r2SCAN meta-GGA run on V₄Ga₂N [I4₁/amd] finished: B_0 = 157 GPa
r2SCAN meta-GGA run on Zr₃TaC₄ [Pm-3m] finished: B_0 = 257 GPa